Computed values

Task: estimate the optB86b-vdW result for CaN2Cl2 [C2/m].
Answer: conventional cell volume (10 atoms) 252.5 Å³ and volume per atom 25.25 Å³

Q: What does DFT-PBEsol give for tetragonal SrLiMnAs₂ [I4̄m2, #119]?
A: The conventional cell volume is 196.3 Å³ and the number of formula units Z is 2.